First-principles data

When rock-salt tin arsenide is calculated with DFT-r2SCAN, the net magnetic moment is 0.00 μB/atom.